## Pb₂BiNbO₆ in Pmm2, orthorhombic
rVV10 results
cell volume: 173.7 Å³
number of atoms in the cell: 10
volume per atom: 17.37 Å³

## Cs₂KCrF₆ in Fm3̄m, cubic
DFT-PBEsol results
volume of the unit cell: 715.1 Å³
number of formula units Z: 4
volume per atom: 17.88 Å³